crystal  symmetry  method  result
HfZrPt12In2  I4/mmm  r2SCAN+D3(BJ)-ATM  cell volume (32 atoms) 514.2 Å³
La2GeS5  Pbam  r2SCAN  unit cell volume 349.6 Å³; number of formula units Z 2